r2SCAN+rVV10 with HSE06 band edges predicts that I41/a BaWO4(001) on Pbca ZnSb(100) has a hole barrier from BaWO4 into ZnSb of -3.96 eV and an electron barrier from ZnSb into BaWO4 of 1.59 eV.